1. Pt3Si4Y2Zn (P-4m2): r²SCAN elastic constant (C11) 223 GPa, elastic constant (C12) 87.3 GPa, elastic constant (C13) 133 GPa, elastic constant (C33) 218 GPa, elastic constant (C44) 66.8 GPa, elastic constant (C66) 47.2 GPa
2. O2Si (I-42d): r²SCAN elastic constant (C11) 89.5 GPa, elastic constant (C12) -42.2 GPa, elastic constant (C13) 16.3 GPa, elastic constant (C33) 91.7 GPa, elastic constant (C44) 23.5 GPa, elastic constant (C66) 32.3 GPa
3. C2SeTeY4 (P-6m2): r²SCAN elastic constant (C11) 175 GPa, elastic constant (C12) 54.8 GPa, elastic constant (C13) 54.2 GPa, elastic constant (C33) 199 GPa, elastic constant (C44) 68.7 GPa
4. Mn2NiGaN (P4/mmm): r²SCAN elastic constant (C11) 261 GPa, elastic constant (C12) 81.5 GPa, elastic constant (C13) 86.1 GPa, elastic constant (C33) 273 GPa, elastic constant (C44) 45.8 GPa, elastic constant (C66) 62.1 GPa
5. K2O4Zn3 (C2/c): r²SCAN elastic constant (C44) 36.4 GPa, elastic constant (C55) 23.7 GPa, elastic constant (C66) 31.3 GPa, elastic constant (C15) -2.2 GPa, elastic constant (C25) -2.6 GPa, elastic constant (C35) -2.5 GPa
6. HfYZn4 (Pmmm): r²SCAN elastic constant (C11) 121 GPa, elastic constant (C12) 63.4 GPa, elastic constant (C13) 68.0 GPa, elastic constant (C22) 202 GPa, elastic constant (C23) 48.8 GPa, elastic constant (C33) 185 GPa
7. HfMoPdTi (P4mm): r²SCAN elastic constant (C11) 263 GPa, elastic constant (C12) 134 GPa, elastic constant (C13) 109 GPa, elastic constant (C33) 272 GPa, elastic constant (C44) 42.6 GPa, elastic constant (C66) 51.6 GPa
8. Cs2O7Pa2Sr (I4/mmm): r²SCAN elastic constant (C11) 173 GPa, elastic constant (C12) 41.5 GPa, elastic constant (C13) 33.8 GPa, elastic constant (C33) 82.0 GPa, elastic constant (C44) 20.2 GPa, elastic constant (C66) 42.7 GPa
9. PtSc2 (Pnma): r²SCAN elastic constant (C11) 116 GPa, elastic constant (C12) 71.6 GPa, elastic constant (C13) 74.6 GPa, elastic constant (C22) 149 GPa, elastic constant (C23) 87.9 GPa, elastic constant (C33) 153 GPa
10. Ag5PtY6 (Cmmm): r²SCAN elastic constant (C44) 33.8 GPa, elastic constant (C55) 33.4 GPa, elastic constant (C66) 27.2 GPa
11. Ba2FeO5Y (Cmc21): r2SCAN+U elastic constant (C11) 190 GPa, elastic constant (C12) 58.2 GPa, elastic constant (C13) 41.6 GPa, elastic constant (C22) 94.8 GPa, elastic constant (C23) 67.9 GPa, elastic constant (C33) 82.0 GPa
12. WNi2Pt2 (C2/m): r²SCAN elastic constant (C11) 421 GPa, elastic constant (C12) 235 GPa, elastic constant (C13) 182 GPa, elastic constant (C22) 370 GPa, elastic constant (C23) 238 GPa, elastic constant (C33) 403 GPa
13. Fe2P3S (Pm): r²SCAN elastic constant (C11) 381 GPa, elastic constant (C12) 127 GPa, elastic constant (C13) 63.7 GPa, elastic constant (C22) 214 GPa, elastic constant (C23) 41.3 GPa, elastic constant (C33) 449 GPa
14. GeSi2Se6 (C2/c): r2SCAN+rVV10 elastic constant (C11) 53.2 GPa, elastic constant (C12) 25.4 GPa, elastic constant (C13) 15.1 GPa, elastic constant (C22) 36.8 GPa, elastic constant (C23) 18.2 GPa, elastic constant (C33) 42.9 GPa
15. RhRu3Y4 (Pmmm): r²SCAN elastic constant (C44) 70.8 GPa, elastic constant (C55) 40.0 GPa, elastic constant (C66) 40.3 GPa
16. Ca3Cu2Ge2P4 (P-3m1): r2SCAN+rVV10 elastic constant (C11) 145 GPa, elastic constant (C12) 48.2 GPa, elastic constant (C13) 22.4 GPa, elastic constant (C33) 74.6 GPa, elastic constant (C44) 5.5 GPa, elastic constant (C14) -2.9 GPa